PbGaNpCl6 (P-31c, No. 163) was studied in r2SCAN+U, where its Np 6d orbital occupancy per atom equals 1.6, its Np 5f orbital occupancy per atom equals 4.2, its occupied Np 5f band centre relative to the VBM equals -0.36 eV, its Cl 3p orbital occupancy per atom equals 5.4 and its occupied Cl 3p band centre relative to the VBM equals -3.23 eV.